crystal; space group; method; conventional cell volume (18 atoms) [Å³]
ZrYF7; P21; DFT-r2SCAN; 278.8